Computed values

crystal & symmetry & method & result & experiment \\
\hline
Y$_4$HfAs$_5$ & I4/m, No. 87 & DFT (r2SCAN) & energy above hull 14 meV/atom; cohesive energy 5.39 eV/atom; states at Fermi level 0.20 per eV per atom; unenhanced Sommerfeld coefficient 4.6 mJ/(mol K²); density 6.44 g/cm³; formation energy with spin-orbit coupling -1.669 eV/atom & - \\
indium(I) sulfide (In$_2$S) & P31m, No. 157 & r²SCAN+rVV10 & energy above hull 79 meV/atom; cohesive energy 3.18 eV/atom; states at Fermi level 0.11 per eV per atom; unenhanced Sommerfeld coefficient 0.81 mJ/(mol K²); density 5.85 g/cm³ & In2S (phase not stated): density = 5.87 g/cm³ \\
Mg2RhAl & P4mm & DFT (r2SCAN) & energy above hull 103 meV/atom; cohesive energy 3.59 eV/atom; states at Fermi level 0.35 per eV per atom; unenhanced Sommerfeld coefficient 3.32 mJ/(mol K²); density 4.32 g/cm³ & - \\
Tb$_2$Ni$_3$B$_6$ & Cmmm, No. 65 & DFT (r2SCAN) & energy above hull 14 meV/atom; states at Fermi level 0.31 per eV per atom; unenhanced Sommerfeld coefficient 8.1 mJ/(mol K²); density 8.01 g/cm³; net moment without 4f moments 0.57 μB per formula unit & - \\
BaSrCuGe2Si & Fmmm & DFT (r2SCAN) & energy above hull 6 meV/atom; cohesive energy 3.94 eV/atom; states at Fermi level 0.16 per eV per atom; unenhanced Sommerfeld coefficient 2.28 mJ/(mol K²); density 5.14 g/cm³ & - \\
La$_2$Y$_3$Sn$_2$ & C2/m, No. 12 & DFT (r2SCAN) & energy above hull 45 meV/atom; cohesive energy 4.44 eV/atom; states at Fermi level 0.54 per eV per atom; unenhanced Sommerfeld coefficient 8.82 mJ/(mol K²); density 5.58 g/cm³; formation energy with spin-orbit coupling -0.619 eV/atom & - \\
Ba$_2$PtCuZn$_6$ & R$\bar{3}$m, No. 166 & DFT (r2SCAN) & energy above hull 34 meV/atom; cohesive energy 2.59 eV/atom; states at Fermi level 0.52 per eV per atom; unenhanced Sommerfeld coefficient 12.2 mJ/(mol K²); density 7.05 g/cm³; formation energy with spin-orbit coupling -0.342 eV/atom & - \\
TiCr$_2$Pt$_9$ & P4/mmm, No. 123 & DFT (r2SCAN) & energy above hull 0.0 meV/atom; cohesive energy 5.78 eV/atom; states at Fermi level 0.98 per eV per atom; unenhanced Sommerfeld coefficient 27.7 mJ/(mol K²); density 17.71 g/cm³; formation energy with spin-orbit coupling -0.528 eV/atom & - \\
MgPd$_3$Ga$_2$ & P4/mmm, No. 123 & DFT (r2SCAN) & energy above hull 47 meV/atom; cohesive energy 3.93 eV/atom; states at Fermi level 0.35 per eV per atom; unenhanced Sommerfeld coefficient 4.92 mJ/(mol K²); density 8.93 g/cm³ & - \\
AgCrTe$_4$ & P2/m, No. 10 & r²SCAN+rVV10 & energy above hull 32 meV/atom; cohesive energy 3.01 eV/atom; states at Fermi level 0.29 per eV per atom; unenhanced Sommerfeld coefficient 4.14 mJ/(mol K²); density 6.72 g/cm³; formation energy with spin-orbit coupling -0.189 eV/atom & - \\
YMgGa$_3$ & I$\bar{4}$m2, No. 119 & DFT (r2SCAN) & energy above hull 69 meV/atom; cohesive energy 3.33 eV/atom; states at Fermi level 0.48 per eV per atom; unenhanced Sommerfeld coefficient 5.65 mJ/(mol K²); density 5.43 g/cm³ & - \\
Pt$_3$AuAs$_8$ & R$\bar{3}$, No. 148 & DFT (r2SCAN) & energy above hull 32 meV/atom; cohesive energy 4.04 eV/atom; states at Fermi level 0.33 per eV per atom; unenhanced Sommerfeld coefficient 9.4 mJ/(mol K²); density 10.25 g/cm³; formation energy with spin-orbit coupling -0.423 eV/atom & - \\
La$_6$GeSe$_2$S$_3$ & C2/m, No. 12 & r²SCAN+rVV10 & energy above hull 17 meV/atom; cohesive energy 5.85 eV/atom; states at Fermi level 0.39 per eV per atom; unenhanced Sommerfeld coefficient 10.9 mJ/(mol K²); density 5.92 g/cm³ & - \\
HfZrTiNi$_2$Pd$_2$As$_4$ & Pm, No. 6 & DFT (r2SCAN) & energy above hull 29 meV/atom; cohesive energy 4.97 eV/atom; states at Fermi level 0.15 per eV per atom; unenhanced Sommerfeld coefficient 3.8 mJ/(mol K²); density 8.65 g/cm³; formation energy with spin-orbit coupling -0.812 eV/atom & - \\
Zr$_5$AlSb$_2$ & I4/mcm, No. 140 & DFT (r2SCAN) & energy above hull 0.0 meV/atom; cohesive energy 5.40 eV/atom; states at Fermi level 0.53 per eV per atom; unenhanced Sommerfeld coefficient 9.92 mJ/(mol K²); density 6.99 g/cm³; formation energy with spin-orbit coupling -0.755 eV/atom & - \\
La$_2$YSn & P4/mmm, No. 123 & DFT (r2SCAN) & energy above hull 68 meV/atom; cohesive energy 4.32 eV/atom; states at Fermi level 1.03 per eV per atom; unenhanced Sommerfeld coefficient 9.72 mJ/(mol K²); density 6.57 g/cm³; formation energy with spin-orbit coupling -0.510 eV/atom & - \\
Ac2HgO2 & I4/mmm & r²SCAN+rVV10 & energy above hull 0.0 meV/atom; cohesive energy 5.47 eV/atom; states at Fermi level 0.47 per eV per atom; unenhanced Sommerfeld coefficient 5.50 mJ/(mol K²); density 9.34 g/cm³; formation energy with spin-orbit coupling -2.670 eV/atom & - \\
Sr$_7$Cu$_{44}$As$_{23}$ & Fm$\bar{3}$m, No. 225 & DFT (r2SCAN) & energy above hull 7 meV/atom; cohesive energy 3.66 eV/atom; states at Fermi level 0.34 per eV per atom; unenhanced Sommerfeld coefficient 59.2 mJ/(mol K²); density 7.37 g/cm³ & - \\
Sr$_3$Mg$_2$Ag$_7$ & R$\bar{3}$m, No. 166 & DFT (r2SCAN) & energy above hull 48 meV/atom; cohesive energy 2.62 eV/atom; states at Fermi level 0.50 per eV per atom; unenhanced Sommerfeld coefficient 14.0 mJ/(mol K²); density 6.31 g/cm³ & - \\
TaAu$_5$ & P4/mmm, No. 123 & DFT (r2SCAN) & energy above hull 4 meV/atom; cohesive energy 4.23 eV/atom; states at Fermi level 0.45 per eV per atom; unenhanced Sommerfeld coefficient 6.36 mJ/(mol K²); density 18.45 g/cm³; formation energy with spin-orbit coupling -0.058 eV/atom & - \\
CaRhIn & P$\bar{6}$2m, No. 189 & DFT (r2SCAN) & energy above hull 27 meV/atom; cohesive energy 3.89 eV/atom; states at Fermi level 0.45 per eV per atom; unenhanced Sommerfeld coefficient 3.18 mJ/(mol K²); density 6.62 g/cm³ & - \\
Au$_6$InGa$_2$ & C2/c, No. 15 & DFT (r2SCAN) & energy above hull 28 meV/atom; cohesive energy 3.32 eV/atom; states at Fermi level 0.26 per eV per atom; unenhanced Sommerfeld coefficient 5.58 mJ/(mol K²); density 14.4 g/cm³; formation energy with spin-orbit coupling -0.142 eV/atom & - \\
La$_4$GeSbS$_2$ & P2/m, No. 10 & r²SCAN+rVV10 & energy above hull 51 meV/atom; cohesive energy 5.58 eV/atom; states at Fermi level 0.30 per eV per atom; unenhanced Sommerfeld coefficient 5.60 mJ/(mol K²); density 5.81 g/cm³; formation energy with spin-orbit coupling -1.845 eV/atom & - \\
Zr$_6$ZnSb$_2$ & P$\bar{6}$2m, No. 189 & DFT (r2SCAN) & energy above hull 0.0 meV/atom; cohesive energy 5.14 eV/atom; states at Fermi level 0.45 per eV per atom; unenhanced Sommerfeld coefficient 9.63 mJ/(mol K²); density 7.20 g/cm³; formation energy with spin-orbit coupling -0.620 eV/atom & - \\
Cs2Am3O6 & C2/m & DFT (r2SCAN) & energy above hull 0.0 meV/atom; cohesive energy 4.99 eV/atom; states at Fermi level 0.33 per eV per atom; unenhanced Sommerfeld coefficient 8.6 mJ/(mol K²); density 7.82 g/cm³; formation energy with spin-orbit coupling -2.769 eV/atom & - \\
CaCu$_3$Si$_2$ & C2/m, No. 12 & DFT (r2SCAN) & energy above hull 57 meV/atom; cohesive energy 4.15 eV/atom; states at Fermi level 0.42 per eV per atom; unenhanced Sommerfeld coefficient 5.94 mJ/(mol K²); density 5.07 g/cm³ & - \\
NbFeNiIr & Pmmm, No. 47 & DFT (r2SCAN) & energy above hull 54 meV/atom; cohesive energy 6.03 eV/atom; states at Fermi level 0.39 per eV per atom; unenhanced Sommerfeld coefficient 3.72 mJ/(mol K²); density 12.39 g/cm³; formation energy with spin-orbit coupling -0.314 eV/atom & - \\
Au$_3$GeBi & Imma, No. 74 & DFT (r2SCAN) & energy above hull 77 meV/atom; cohesive energy 3.21 eV/atom; states at Fermi level 0.32 per eV per atom; unenhanced Sommerfeld coefficient 3.70 mJ/(mol K²); density 13.28 g/cm³; formation energy with spin-orbit coupling 0.082 eV/atom & - \\
Ti$_6$Rh$_7$Al$_{16}$ & Fm$\bar{3}$m, No. 225 & DFT (r2SCAN) & energy above hull 19 meV/atom; cohesive energy 5.07 eV/atom; states at Fermi level 0.54 per eV per atom; unenhanced Sommerfeld coefficient 37.1 mJ/(mol K²); density 5.47 g/cm³ & - \\
Sc$_2$CuSi & Amm2, No. 38 & DFT (r2SCAN) & energy above hull 37 meV/atom; cohesive energy 4.73 eV/atom; states at Fermi level 0.49 per eV per atom; unenhanced Sommerfeld coefficient 4.64 mJ/(mol K²); density 4.12 g/cm³ & - \\
ordered Sc$_3$Hf$_{0.5}$Zr$_{1.5}$ & P2$_1$/m, No. 11 & DFT (r2SCAN) & energy above hull 60 meV/atom; cohesive energy 4.71 eV/atom; states at Fermi level 1.12 per eV per atom; unenhanced Sommerfeld coefficient 13.25 mJ/(mol K²); density 5.03 g/cm³; formation energy with spin-orbit coupling 0.047 eV/atom & - \\
Cs$_2$HgOH & P2$_1$/m, No. 11 & r²SCAN+rVV10 & energy above hull 84 meV/atom; cohesive energy 2.39 eV/atom; states at Fermi level 0.47 per eV per atom; unenhanced Sommerfeld coefficient 5.50 mJ/(mol K²); density 5.00 g/cm³; formation energy with spin-orbit coupling -0.898 eV/atom & - \\